Calculated properties

r²SCAN with independent particles and HSE06's gap, at 589 nm gives monoclinic calcium orthotellurate [P21/c] (gap: HSE06, wavelength: 589, thickness: 500) a sub-direct-gap refractive index n(589 nm) of 1.84 and a birefringence Δn at 589 nm for a photon energy below the direct gap of 0.018.